Calculated properties

crystal, functional, remark, electron barrier [eV], hole barrier [eV], observed
1T-PtTe₂(0001) on hexagonal MoS₂(0001), r2SCAN+rVV10 with HSE06 band edges, this method failed a lab check: a barrier's change between two metals on one substrate, 0.442, 1.00, -
ζ-Fe2N-type V₂C(010) on cubic GaN(110), r2SCAN+rVV10 with HSE06 band edges, this method failed a lab check: a barrier's change between two metals on one substrate, 0.628, 2.38, -
Zr₃Ga₂/SiGe(100), r2SCAN with HSE06 band edges, this method failed its lab check, 0.39, 0.64, -
Zr₂Ni/GaAs(100), r2SCAN with HSE06 band edges, this method failed its lab check, 0.53, 0.70, -
amorphous Hf₀.₇Al₀.₃O₁.₅₉N₀.₁₈/SiGe heterojunction, r2SCAN with hybrid band edges, a learned potential made the glass; this method failed its lab check, 1.934, 2.651, -
tetragonal TiH₂(101) on tetragonal BaAu₂O₄(100), r2SCAN+rVV10 with HSE06 band edges, this method failed a lab check: a barrier's change between two metals on one substrate, 1.10, 1.91, -
"tetragonal Pt₃Ge(101) on hexagonal BeO(0001)B, lattice match 2", r2SCAN+rVV10 with HSE06 band edges, this method failed a lab check: a barrier's change between two metals on one substrate, 5.75, 3.85, -
PtSn/AlGaN₂(101̄0), r2SCAN with HSE06 band edges, this method failed its lab check, 2.21, 1.97, -
Zr₂Ni/O-terminated diamond(111), r2SCAN with HSE06 band edges, this method failed its lab check, 3.68, 1.62, -
ZrAl₃/SiGe(110), r2SCAN with HSE06 band edges, this method failed its lab check, 0.29, 0.75, -
P63/mmc Ti(10-11) on Fm-3m LiBr(100), r2SCAN+rVV10 with HSE06 band edges, this method failed a lab check: a barrier's change between two metals on one substrate, 1.57, 4.56, -
TiSi₂(111) [Fddd] on cubic InSb(110), r2SCAN+rVV10 with HSE06 band edges, this method failed a lab check: a barrier's change between two metals on one substrate, -0.25, 0.34, -
Cr on Si(110), r2SCAN with HSE06 band edges, -, 0.46, 0.66, "Cr on Si: Schottky barrier for electrons 0.61 eV (n-type), Schottky barrier for holes 0.5 eV (thick diode, I-V)"
V2C on GaP(110), r2SCAN with HSE06 band edges, this method failed its lab check, 1.15, 1.08, -
Ti₂Ga/InP(100), r2SCAN with HSE06 band edges, this method failed its lab check, 0.31, 1.03, -
orthorhombic Mo₂C(010) on rhombohedral B₆P(101̄1), r2SCAN+rVV10 with HSE06 band edges, this method failed a lab check: a barrier's change between two metals on one substrate, 1.42, 1.78, -